| Compound | Symmetry | System | lab value | Method | Remark | Result |
|---|---|---|---|---|---|---|
| AgMnSe2 | P-3m1 | neutral Se vacancy, 36-atom cell | - | GGA-PBEsol | - | DOS within ~0.4 eV of EF 0.473 states/eV per atom; spin polarisation near the Fermi level 33.14 %; total spin magnetic moment of the cell 35.91 μ_B; max. atomic spin moment ms 3.898 μ_B |
| Pd2Pt5Sc | C2/m | Ni incorporated on the Pt sublattice (next to 8 Pt and 4 Sc), 1 in 20 | - | r²SCAN | - | DOS within ~0.4 eV of EF 0.828 states/eV per atom; spin polarisation near the Fermi level -7.38 %; total spin magnetic moment of the cell 2.84 μ_B; max. atomic spin moment ms 0.974 μ_B |
| Ni4Y3Ge4 | Immm | - | - | r²SCAN | - | DOS within ~0.4 eV of EF 0.555 states/eV per atom |
| BiSnAg | R-3m | - | - | r²SCAN | - | DOS within ~0.4 eV of EF 0.272 states/eV per atom |
| TaLu6O12 | R-3 | - | - | HSE03 | doubtful: the average over energy may be far from the value at the Fermi level itself, and can even change the other way | DOS within ~0.4 eV of EF 0.444 states/eV per atom |
| L12 Al3Ti | Pm-3m | - | - | AM05 | - | DOS within ~0.4 eV of EF 0.560 states/eV per atom |
| tetragonal CoFe | - | - | CoFe (CuZn type, Pm-3m): ordered moment = 3 μB (for Fe, ordered state) | mBEEF | - | DOS within ~0.4 eV of EF 0.471 states/eV per atom; spin polarisation near the Fermi level -42.70 %; max. atomic spin moment ms 3.003 μ_B |
| InLu3C | Pm-3m | - | - | AM05 | doubtful: the average over energy may be far from the value at the Fermi level itself, and can even change the other way | DOS within ~0.4 eV of EF 0.299 states/eV per atom |
| WNbO4 | I4_1md | - | - | HSE | - | DOS within ~0.4 eV of EF 0.262 states/eV per atom |
| BaNi4O7 | P63/m | on the lattice of BaFe4O7 | - | GGA-PBEsol | - | DOS within ~0.4 eV of EF 0.499 states/eV per atom; spin polarisation near the Fermi level -41.35 %; max. atomic spin moment ms 1.361 μ_B |
| IrTi2O5 | C2/m | - | - | vdW-DF2 | - | DOS within ~0.4 eV of EF 0.480 states/eV per atom; spin polarisation near the Fermi level 57.60 %; max. atomic spin moment ms 0.501 μ_B |
| Sr5Si2As | Fmmm | Sn incorporated on the As sublattice, 1 in 4 | - | GGA-PBEsol | - | DOS within ~0.4 eV of EF 0.395 states/eV per atom |
| Pt2TaSSe5 | P3m1 | As incorporated on the S sublattice, 1 in 4 | - | mTASK | - | DOS within ~0.4 eV of EF 0.233 states/eV per atom |
| PdPt2Fe8Mn | Pm | neutral interstitial N atom, 24-atom cell | - | WC | not the ground state | DOS within ~0.4 eV of EF 1.026 states/eV per atom; spin polarisation near the Fermi level -33.24 %; total spin magnetic moment of the cell 47.97 μ_B; max. atomic spin moment ms 2.712 μ_B |
| Au5Ti | Cmmm | - | - | MS0 | - | DOS within ~0.4 eV of EF 0.517 states/eV per atom; spin polarisation near the Fermi level 21.17 %; max. atomic spin moment ms 0.754 μ_B |
| Ni3AuCa2Ge4 | P-4m2 | neutral Au-on-Ni antisite defect (5-fold site), 30-atom cell | - | N12 | - | DOS within ~0.4 eV of EF 0.496 states/eV per atom |